Simulation summary

r2SCAN meta-GGA run on Li2Ge2O5 (Ccc2) finished: electron effective mass me* along the c direction = 0.49 m0, b-axis electron effective mass = 0.54 m0, electron effective mass along the a axis = 0.55 m0
r²SCAN+rVV10 run on Rb2CeNp2S6 (C2/m) finished: electron effective mass along the a axis = 1.1 m0, b-axis electron effective mass = 1.2 m0
r²SCAN+rVV10 run on C30H24MnN4O8 (P-1) finished: effective mass of electrons at an angle of 5° to [011] = 2.1 m0, effective mass of electrons at an angle of 6° to [01−1] = 21 m0
r2SCAN meta-GGA run on Na2Zn(SO4)2·4H2O (P21/c) finished: electron mass 13° off the c-axis = 0.51 m0, b-axis electron effective mass = 0.53 m0, me* at 13° from the (100) plane normal = 0.54 m0